Computed values

compound & space group & system & functional & remark & result \\
\hline
GaSbO4 & Cmmm & - & DFT-r2SCAN & - & linear pressure coefficient of Eg 46.8 meV/GPa; computed derivative of the band gap with respect to ln V -9.37 eV; computed derivative of the smallest direct gap with respect to ln V -9.37 eV; modulus of hydrostatic compression 200 GPa \\
Li2PbGeCl6 & R3 & - & DFT-HSE06 & - & frequency of the lowest Γ-point optical mode (negative values denote imaginary frequencies) 47.44 cm^-1 \\
Y2Zn3Ga5 intermetallic & Ibam & - & DFT-r2SCAN & - & unscreened intraband plasma energy 4.44 eV; unscreened plasma energy (minimum over polarisation directions) 3.51 eV; lowest plasmon energy 13.96 eV; solar absorptance of an opaque sample 38 %; visible light transmittance of a 10 nm film 14 %; hyperbolic bandwidth 0.00 eV \\
Bi7IrBr12 & R-3m & - & r2SCAN+rVV10 & - & Bi 6s PDOS per atom integrated over occupied states 2.0; occupied Bi 6s band center relative to the valence band maximum -10.68 eV; Bi 6p PDOS per atom integrated over occupied states 2.4; Ir 5d PDOS per atom integrated over occupied states 8.1; occupied Ir 5d band center relative to the valence band maximum -2.49 eV; Br 4p PDOS per atom integrated over occupied states 5.3 \\
amorphous zirconium-aluminum-oxygen (18.2 at.% Zr, 18.2 at.% Al and 63.6 at.% O) & - & Mg_Al & DFT-HSE06 & this method failed its lab check; a learned potential made the glass & standard deviation over sites of the 0/-1 transition level above the valence band edge 0.11 eV \\
YAuO3 (yttrium gold oxide) & P21/m & at 300 K & DFT-r2SCAN & - & ω at 50% κph accumulation (100 nm grains) 95 cm^-1; ω at 90% κph accumulation (100 nm grains) 245 cm^-1 \\
LiVCoAl & F-43m & -1.2% biaxial strain in the (001) plane & DFT-HSE06 & - & mean atomic volume 11.3 A^3/atom \\
Ge3AsP2 & C2/m & electrons & r2SCAN + spin-orbit coupling & The undoped crystal's own electrons and holes change the coefficient by 10 μV/K or more up to 10¹⁹ per cm³ at 900 K, and the second set's often at heavier doping and lower temperature too. Those values hang on the gap, and on giving electrons and holes the same relaxation time. r2SCAN usually makes a gap too narrow. HSE06 gives these bands a gap of 1.07 eV & absolute Seebeck coefficient S(T = 300 K) at doping level N = 1e+18 cm⁻³ -470 μV/K; absolute Seebeck coefficient S(T = 300 K) at doping level N = 1e+19 cm⁻³ -278 μV/K; absolute Seebeck coefficient S(T = 300 K) at doping level N = 1e+20 cm⁻³ -135 μV/K; absolute Seebeck coefficient S(T = 300 K) at doping level N = 1e+21 cm⁻³ -68 μV/K \\
UCuGa & P63/mmc & - & TM & - & net spin moment 0.89 μB/atom \\
Ni5Si (nickel silicide) & P-62m & - & SevenNet-0 (machine-learned potential) & - & E_form -0.28 eV atom⁻¹ \\
B-Ta2O5 & C2/c & interstitial Al, in the growth that favours it most & r2SCAN with HSE06 band edges & further charges may be stable & defect formation energy E^f for a mid-gap Fermi level -3.70 eV \\
Li2PbCdO4 (lithium lead cadmium oxide) & I-42m & - & DFT-r2SCAN & - & distance to the convex hull 42 meV/atom; cohesive energy 3.76 eV atom⁻¹; density 6.55 g/cm3; ΔHf (incl. SOC) -1.434 eV atom⁻¹ \\
amorphous zirconium-oxygen (33.3 at.% Zr and 66.7 at.% O) & - & Re_Zr, mean over sites & DFT-r2SCAN & the same calculation in HSE06 failed its lab check; a learned potential made the glass & (+2/+3) charge transition level above the VBM 1.20 eV; (+1/+2) charge transition level above the VBM 1.95 eV; (0/+1) charge transition level above the VBM 2.41 eV; (-1/0) charge transition level above the VBM 3.30 eV \\
CoPtAl2 & P21 & +0.75% uniaxial strain along [100] & DFT-PBEsol & - & distance from Co to its farthest first-shell neighbor 2.939 Å; mean transverse strain ε_trans -0.221 % \\
baddeleyite-type HfO2 & - & nearest-neighbor S_O–V_O pair & DFT-HSE06 & S_O–v_O(+6) is lower with its parts further apart; S_O–v_O(+6) has rearranged away from the named sites; S_O–v_O(+6) may not be converged; the host may rearrange around S_O–v_O(+6); a level of S_O–v_O may be missing & association energy ((S_O–V_O)^•••••• from S_O^•••• + V_O^••, positive means attraction) -1.06 eV \\
TiCuAgZn intermetallic & F-43m & - & DFT-r2SCAN & - & DOS at the Fermi level 0.44 per eV per atom \\
Y2ScZn6Al6 intermetallic & Fmmm & - & PET-OMat-S (machine-learned potential) & - & arithmetic mean of the Voigt and Reuss shear moduli 42.15 GPa; E_Hill 107.6 GPa; νH 0.276; polycrystalline longitudinal sound velocity 5.372 km/s; vt (polycrystal) 2.988 km/s; Debye temperature ΘD from the average sound velocity 376.5 K \\
Bi5O2S5 & C2/m & (001) surface plane & DFT-r2SCAN & - & surface energy γ 0.19 J/m^2 \\
zinc-blende InN & - & - & DFT-r2SCAN & - & volume-specific absorption cross-section σ_abs/V of a small sphere in H₂O (400–700 nm) 7.2 μm²/μm³; volume-specific absorption cross-section σ_abs/V of a small sphere in H₂O (700–1350 nm) 3.7 μm²/μm³ \\
Rb2PdF3I & Amm2 & - & optB88-vdW & - & electron band mass 0.98 m0 \\
MoGe2 (molybdenum germanide) & Pnma & Mo 3d core-level photoemission, reference: molybdenum, in space group 229 & DFT-r2SCAN & - & Fermi-level-referenced binding energy (BE) 227.53 eV; chemical shift of the core level -0.37 eV; initial-state contribution to the binding energy shift -0.36 eV; final-state part of the XPS binding energy shift -0.01 eV \\
anatase TiO2 & - & nearest-neighbor Nb_Ti–V_Ti pair & DFT-HSE06 & - & M_tot (q = -3) 0 μ_B \\
Cs2GaF5 (cesium gallium fluoride) & P4/mmm & - & DFT-r2SCAN & - & electron effective mass for density of states calculations 0.57 m0; Nc at 300 K 1.1e+19 per cm³; energy offset of the second conduction band from the first 1.77 eV; mh 11 m0; hole density-of-states effective mass 7.1 m0; VB effective density of states at 300 K 4.8e+20 per cm³ \\
Ba2MgAu4Ge3 (barium magnesium gold germanide) & P-4m2 & - & DFT-r2SCAN & - & real part of the dielectric function at 633 nm 2.2; ε2 at 633 nm 18 \\
Mg2CoNpO6 (magnesium cobalt neptunium oxide) & R3 & - & r2SCAN+U & - & E_form -2.61 eV atom⁻¹ \\
cubic CdTe & - & nearest-neighbor As_Te–V_Cd pair & DFT-HSE06 & the host may rearrange around As_Te–v_Cd(-1); As_Te–v_Cd can rearrange into a lower defect & association energy ((As_Te–V_Cd)′ from As_Te′ + V_Cd^×, positive means attraction) 0.42 eV \\
RhCo6Pt intermetallic & P4/mmm & - & N12 & - & mean density of states in a window of roughly ±0.4 eV centred on EF 1.385 states/eV per atom; spin polarization P close to the Fermi level -40.92 %; highest spin magnetic moment among all atomic sites 1.608 μ_B \\
Ca3Ga2N4 (calcium gallium nitride) & C2/c & - & r2SCAN + spin-orbit coupling & - & spin splitting ΔEVB 0.00 meV; valence-band spin-splitting coefficient α 0.00 eV Å; spin splitting ΔCB 0.00 meV; conduction-band spin-splitting coefficient α 0.00 eV Å \\
PuSeF & P21/m & - & DFT-r2SCAN & - & mean atomic volume 24.4 A^3/atom \\
MgPdAu4 intermetallic & C2/m & - & DFT-r2SCAN & - & real part of the dielectric function at 633 nm -8.5; ε2 at 633 nm 11 \\
Sn2Ge4Te7 & R-3m & - & r2SCAN+rVV10 & - & lightness in the CIE L*a*b* color space 85; colour parameter a* -2; CIE 1976 b* coordinate 2; C* (CIELAB color) 3 \\
YCuGa intermetallic & P-6m2 & - & DFT-r2SCAN & - & lightness in the CIE L*a*b* color space 79; colour parameter a* -4; CIE 1976 b* coordinate 23; C* (CIELAB color) 23 \\